Calculated properties

Compound & Symmetry & Theory & Unit-cell volume [Å³] & Number of atoms in the cell & Volume per atom [Å³] \\
\hline
La2WN4 & Fddd & r²SCAN & 955.1 & 56 & 17.06 \\